- Cu3AgHg2Sn2S4Se4 [P1]: GAM ΔEf -0.16 eV/atom
- β-sodium gallate: r2SCAN+rVV10 ΔEf -2.09 eV/atom
- CsLi2Sb [Pmmn]: r2SCAN+rVV10 ΔEf -0.70 eV/atom
- RbAgCdSe2 [I-4m2]: DFT (PBEsol) ΔEf -0.65 eV/atom